tetragonal SnSr$_{4}$Te$_{5}$ (I4) by r2SCAN+rVV10 → elastic constant (C16) -13.1 GPa
monoclinic BaF$_{9}$Fe$_{2}$Na (P2$_{1}$/c) by r2SCAN+U → elastic constant (C11) 79.6 GPa, elastic constant (C12) 33.7 GPa, elastic constant (C13) 34.1 GPa, elastic constant (C22) 95.4 GPa, elastic constant (C23) 41.0 GPa, elastic constant (C33) 87.4 GPa
marcasite-type As$_{2}$Os by r²SCAN → elastic constant (C11) 357 GPa, elastic constant (C12) 113 GPa, elastic constant (C13) 118 GPa, elastic constant (C22) 450 GPa, elastic constant (C23) 48.0 GPa, elastic constant (C33) 289 GPa
monoclinic F$_{7}$TiY (P2$_{1}$/c) by r²SCAN → elastic constant (C46) -21.4 GPa
monoclinic N$_{2}$S$_{2}$SeY$_{4}$ (C2/m) by r²SCAN → elastic constant (C46) -5.9 GPa
monoclinic TaTe$_{6}$Zr$_{2}$ (C2/m) by r2SCAN+rVV10 → elastic constant (C46) 10.1 GPa
monoclinic C$_{18}$H$_{10}$Cd$_{2}$N$_{4}$O$_{12}$ (C2/m) by r2SCAN+rVV10 (remark: elastically unstable) → elastic constant (C46) 1.0 GPa
AuGeAs (C2) by r²SCAN → elastic constant (C46) -11.8 GPa